Calculated properties

Hf5NSi3 (space group No. 193) / DFT (r2SCAN) / calculated band gap: 0.00 eV
Sr2ZnO3 (space group Imm2) / SevenNet-l3i5+D3(BJ) (machine-learned potential) (remark: doubtful) / shear modulus (Hill average): 48.34 GPa / Young's modulus (Hill average): 123.2 GPa / Poisson's ratio (Hill average): 0.274 / longitudinal speed of sound in a polycrystal: 5.375 km/s / transverse speed of sound in a polycrystal: 3.000 km/s / elastic Debye temperature: 404.4 K
Br6InSmSn (space group No. 149) / hybrid DFT (HSE06) (remark: 4f levels left out) / calculated least direct gap: 3.56 eV / calculated band gap with spin-orbit coupling: 3.29 eV / calculated least direct gap with spin-orbit coupling: 3.49 eV
CoKO2 (space group No. 129), -1% biaxial strain in the (001) plane / PBEsol+DMFT (remark: not the ground state) / calculated band gap: 2.37 eV
S8TlV5 (space group No. 8) / DFT (r2SCAN) / magnetic moment: 0.14 μB/atom
trigonal Si3N4(10-10) with a hexagonal Pm(0001) overlayer / r²SCAN+rVV10 (remark: this method failed a lab check: work of separation) / work of separation: 3.51 J/m²
HgMgS4Zn2 (space group No. 121), nitrogen on the sulfur site / r²SCAN with HSE06 band edges (remark: further charges may be stable) / unpaired electrons (charge +3): 2 / unpaired electrons (charge +1): 0.00 / unpaired electrons (charge -1): 0.00
La6Rh3Sn (space group No. 11) / DFT (r2SCAN) / electrons per atom (filled shells, Sn 5s): 1.4 / band centre from the Fermi level (filled shells, Sn 5s): -6.92 eV / electrons per atom (filled shells, Sn 5p): 2.9 / band centre from the Fermi level (filled shells, Sn 5p): -1.47 eV